Calculations on Hf on In's site next to Hf on In's site in bixbyite In2O3 (Ia-3) with HSE06 yield an E_bind (positive = bound) for Hf(In)^1+ + Hf(In)^1+ ⇌ (Hf(In)-Hf(In))^2+ of -0.30 eV.
With HSE06, we obtain for Ni on Al's site in amorphous Al2O3 (mean over sites) (remark: this method missed its lab check; a learned potential made the glass) an ε_vert(-2→-1) − E_VBM of 3.26 eV and an E_CBM − ε_vert(-2→-1) of 2.20 eV.
Calculations on Li on Zn's site in CuZn14Ga3Al6TaV7N32 (P1) with the study of a defect (r2SCAN, against HSE06's band edges, with one trapped carrier's self-interaction removed) yield an E_form (mid-gap Fermi level, growth conditions favoring the defect) of 0.57 eV.
With r2SCAN+rVV10 shifted to the HSE06 gap, we obtain for Nd2(XeF2)5(AsF6)6 (C2/m, monoclinic) an index of refraction along b at a wavelength of 589 nm of 1.43, a 589 nm refractive index for polarization 52° off the c-axis of 1.49 and a 589 nm refractive index along an indicatrix axis inclined at 38° to a of 1.61.
With r2SCAN+U, we obtain for FeIn(AsO4)2 (I-4m2, tetragonal) (temperature: 300 K) a cutoff frequency for 50% of the phonon heat transport in 100 nm grains of 94 cm^-1 and a cutoff frequency for 90% of the phonon heat transport in 100 nm grains of 258 cm^-1.
Calculations on Au5Sn (C2/m, monoclinic) with mTASK (remark: doubtful) yield a n at 589 nm of 1.580.
With r2SCAN, we obtain for LiPrSn2 (Cmcm, orthorhombic) a wavelength at the reflectance minimum of 460 nm and a reflectance at the dip of 48 %.
Calculations on the N(Te) defect in zinc aluminum telluride (I-4, tetragonal) with r2SCAN+rVV10 with HSE06 band edges (remark: further charges may be stable) yield a number of unpaired electrons (q = 0) of 1 and a number of unpaired electrons (q = -1) of 0.00.